Fe₂CoB₂ in Immm; r²SCAN; elastic constant (C44) 84.7 GPa; elastic constant (C55) 164 GPa; elastic constant (C66) 184 GPa
MgZr(PO₄)₂·4H₂O in P1̄; r²SCAN; elastic constant (C11) 78.9 GPa; elastic constant (C12) 11.3 GPa; elastic constant (C13) 25.3 GPa; elastic constant (C22) 93.4 GPa; elastic constant (C23) 26.5 GPa; elastic constant (C33) 121 GPa
Ba₂Ag₂Ga₃ in C2/m; r²SCAN; elastic constant (C44) 12.6 GPa; elastic constant (C55) 15.7 GPa; elastic constant (C66) 26.4 GPa; elastic constant (C15) 1.4 GPa; elastic constant (C25) -8.3 GPa; elastic constant (C35) -10.2 GPa
C₁₄H₂₈CoN₂O₁₂ in P1̄; r2SCAN+U+rVV10; elastic constant (C24) 0.6 GPa; elastic constant (C25) -5.2 GPa; elastic constant (C26) 4.0 GPa; elastic constant (C34) -24.2 GPa; elastic constant (C35) -11.8 GPa; elastic constant (C36) 8.4 GPa
Ba₂Ag₂SeSF₂ in P4mm; r²SCAN; elastic constant (C11) 102 GPa; elastic constant (C12) 30.3 GPa; elastic constant (C13) 43.3 GPa; elastic constant (C33) 67.6 GPa; elastic constant (C44) 31.1 GPa; elastic constant (C66) 20.4 GPa
La₂Ru₂Sn in C2/c; r²SCAN; elastic constant (C46) 4.3 GPa
YNi₅ in P6/mmm; r²SCAN; elastic constant (C11) 258 GPa; elastic constant (C12) 118 GPa; elastic constant (C13) 102 GPa; elastic constant (C33) 325 GPa; elastic constant (C44) 76.6 GPa
AlTaS₄ in P2/m; r2SCAN+rVV10; elastic constant (C44) 6.8 GPa; elastic constant (C55) 4.4 GPa; elastic constant (C66) 50.2 GPa; elastic constant (C15) 1.8 GPa; elastic constant (C25) -1.0 GPa; elastic constant (C35) -0.1 GPa
Ta₂Pd₉Zn in P4/mmm; r²SCAN; elastic constant (C11) 292 GPa; elastic constant (C12) 163 GPa; elastic constant (C13) 158 GPa; elastic constant (C33) 275 GPa; elastic constant (C44) 108 GPa; elastic constant (C66) 114 GPa
MnCrGeF₆ in Cc; r2SCAN+U; elastic constant (C44) 10.2 GPa; elastic constant (C55) 10.2 GPa; elastic constant (C66) 12.4 GPa; elastic constant (C15) -2.5 GPa; elastic constant (C25) 3.9 GPa; elastic constant (C35) -0.3 GPa
Y8GeSe4S3 in R-3m; r²SCAN; elastic constant (C11) 150 GPa; elastic constant (C12) 43.8 GPa; elastic constant (C13) 60.6 GPa; elastic constant (C33) 131 GPa; elastic constant (C44) 69.7 GPa; elastic constant (C14) -25.7 GPa
C6H7N3OS in P-1; r2SCAN+rVV10; elastic constant (C45) -1.8 GPa; elastic constant (C46) -3.3 GPa; elastic constant (C56) -0.5 GPa
LaPd₅Sb in R3̄; r²SCAN; elastic constant (C11) 181 GPa; elastic constant (C12) 134 GPa; elastic constant (C13) 79.1 GPa; elastic constant (C33) 242 GPa; elastic constant (C44) 26.5 GPa; elastic constant (C14) -2.0 GPa
Al₄Si in I4/m; r²SCAN; elastic constant (C16) -1.5 GPa
La₈In₃ in C2/m; r²SCAN; elastic constant (C46) -2.9 GPa
AgAuO₂ in P2₁/c; r²SCAN; elastic constant (C44) 24.9 GPa; elastic constant (C55) 19.6 GPa; elastic constant (C66) 42.3 GPa; elastic constant (C15) 6.2 GPa; elastic constant (C25) -1.9 GPa; elastic constant (C35) -24.1 GPa
La₆MgSn₂S₁₄ in P3; r²SCAN; elastic constant (C15) 1.4 GPa
DyCr₂Ge₂ in I4/mmm; r²SCAN; elastic constant (C11) 146 GPa; elastic constant (C12) 68.4 GPa; elastic constant (C13) 58.8 GPa; elastic constant (C33) 198 GPa; elastic constant (C44) 68.7 GPa; elastic constant (C66) 60.9 GPa
Sb₂Te₂Se in R3m; r2SCAN+rVV10; elastic constant (C11) 79.9 GPa; elastic constant (C12) 24.3 GPa; elastic constant (C13) 20.0 GPa; elastic constant (C33) 35.7 GPa; elastic constant (C44) 21.9 GPa; elastic constant (C14) -10.9 GPa
ScFe₁₀Si₂ in Immm; r²SCAN; elastic constant (C11) 262 GPa; elastic constant (C12) 86.2 GPa; elastic constant (C13) 88.6 GPa; elastic constant (C22) 294 GPa; elastic constant (C23) 71.8 GPa; elastic constant (C33) 289 GPa
C₄H₁₀DyN₃O₁₂ in P1̄; r2SCAN+rVV10; elastic constant (C11) 48.2 GPa; elastic constant (C12) 20.0 GPa; elastic constant (C13) 21.9 GPa; elastic constant (C22) 39.3 GPa; elastic constant (C23) 17.8 GPa; elastic constant (C33) 42.4 GPa
Pd₃Au₅ in Cmmm; r²SCAN; elastic constant (C44) 30.5 GPa; elastic constant (C55) 60.5 GPa; elastic constant (C66) 59.4 GPa
SrMo₆Se₄S₄ in P1; r²SCAN; elastic constant (C11) 125 GPa; elastic constant (C12) 38.6 GPa; elastic constant (C13) 32.2 GPa; elastic constant (C22) 111 GPa; elastic constant (C23) 41.6 GPa; elastic constant (C33) 126 GPa
Sr₄SbI₅ in C2/m; r2SCAN+rVV10; elastic constant (C46) -1.8 GPa
Ca₂MgAsP in Cmc2₁; r²SCAN; elastic constant (C11) 118 GPa; elastic constant (C12) 32.7 GPa; elastic constant (C13) 28.9 GPa; elastic constant (C22) 91.3 GPa; elastic constant (C23) 34.5 GPa; elastic constant (C33) 56.8 GPa
ScPd₂Al₂ in C2/m; r²SCAN; elastic constant (C44) 45.5 GPa; elastic constant (C55) 47.9 GPa; elastic constant (C66) 52.9 GPa; elastic constant (C15) -18.7 GPa; elastic constant (C25) -14.8 GPa; elastic constant (C35) -22.4 GPa
CsRbC₂ in Pnma; r²SCAN; elastic constant (C44) 5.9 GPa; elastic constant (C55) 7.4 GPa; elastic constant (C66) 6.3 GPa
MgPd₂Sn₂ in Pmmn; r²SCAN; elastic constant (C11) 163 GPa; elastic constant (C12) 62.9 GPa; elastic constant (C13) 88.9 GPa; elastic constant (C22) 151 GPa; elastic constant (C23) 66.7 GPa; elastic constant (C33) 142 GPa
La2Zn7In in P-4m2; r²SCAN; elastic constant (C11) 131 GPa; elastic constant (C12) 30.7 GPa; elastic constant (C13) 59.9 GPa; elastic constant (C33) 105 GPa; elastic constant (C44) 49.6 GPa; elastic constant (C66) 31.2 GPa
BaIn₂Si₂ in Cmcm; r²SCAN; elastic constant (C44) 19.8 GPa; elastic constant (C55) 37.1 GPa; elastic constant (C66) 23.0 GPa
C₁₇H₁₄CuN₃S in P1̄; r2SCAN+rVV10; elastic constant (C45) 1.6 GPa; elastic constant (C46) -0.2 GPa; elastic constant (C56) 0.9 GPa
Sc₆As₃TeS₂ in C2/m; r²SCAN; elastic constant (C11) 190 GPa; elastic constant (C12) 33.0 GPa; elastic constant (C13) 36.8 GPa; elastic constant (C22) 164 GPa; elastic constant (C23) 67.4 GPa; elastic constant (C33) 160 GPa